Simulation summary

1. O6SnSr2Zr (space group I4/m): DFT-PBEsol unit cell volume (20 atoms) 269.3 Å³
2. NOTi10 (space group P-1): PET-OMat-S (machine-learned potential) unit cell volume (12 atoms) 180.6 Å³, volume per atom 15.05 Å³
3. CuPtO2 (space group Pmna): DFT (r2SCAN) unit cell volume 94.24 Å³, number of atoms in the cell 8
4. ordered Cs0.125K0.875 (space group Fm-3m): DFT (r2SCAN) unit cell volume 2622 Å³, number of atoms in the cell 32, volume per atom 81.93 Å³
5. Bi2O2Se3Sr2 (space group C2/m): DFT-PBEsol unit cell volume (Z = 2) 432.3 Å³
6. NpO3Sr (space group Imma): DFT (r2SCAN) unit cell volume (Z = 4) 320.6 Å³
7. Cu2Ni5Ti (space group I4/mmm): MACE-MPA-0 (machine-learned potential) unit cell volume 187.0 Å³, number of formula units Z 2
8. Cu2F5Na2 (space group C2/m): DFT (r2SCAN) unit cell volume (18 atoms) 227.7 Å³
9. ordered Ge0.5625Si0.4375 (space group Cm): AM05 unit cell volume (32 atoms) 701.7 Å³
10. Pt2ScTi (space group P4/mmm): DFT (r2SCAN) unit cell volume (Z = 1) 66.44 Å³
11. Cs3GaO6W (space group P-1): DFT (r2SCAN) unit cell volume (Z = 2) 531.5 Å³
12. Rb3S6SmTm2 (space group C2/m): r2SCAN+rVV10 unit cell volume (24 atoms) 642.0 Å³
13. Zr8Al (space group I4/mmm): DFT (r2SCAN) unit cell volume 402.3 Å³, number of atoms in the cell 18
14. Mn4Co2GaSi (space group C2): DFT (r2SCAN) unit cell volume 409.0 Å³, number of formula units Z 4
15. Au4Ta (space group I4/m): optB88-vdW unit cell volume 176.7 Å³, number of atoms in the cell 10
16. AlHf2KO6 (space group P4/mmm): SevenNet-0 (machine-learned potential) unit cell volume 133.9 Å³, number of formula units Z 1
17. CdO2Rb2 (space group I4/mmm): DFT-PBEsol unit cell volume (10 atoms) 238.7 Å³, volume per atom 23.87 Å³
18. CuO (space group P42/mmc): DFT-PBE unit cell volume 44.76 Å³, number of formula units Z 2
19. AgO12Pu4 (space group C2/m): DFT (r2SCAN) unit cell volume (Z = 2) 565.8 Å³, volume per atom 16.64 Å³
20. GaIn2Nb3Ru6 (space group Immm): PET-OMAD-S (machine-learned potential) unit cell volume (24 atoms) 365.4 Å³
21. CaCuO4Pt (space group C2/c): DFT (r2SCAN) unit cell volume (28 atoms) 331.0 Å³
22. Ag3AuPd4V4 (space group C2): PET-OMat-S (machine-learned potential) unit cell volume 364.3 Å³, number of formula units Z 2, volume per atom 15.18 Å³
23. zincblende boron arsenide: PET-OMat-S (machine-learned potential) unit cell volume (Z = 4) 111.8 Å³
24. GaLi4Pd3 (space group R3m): DFT (r2SCAN) unit cell volume (hexagonal axes, Z = 3) 324.5 Å³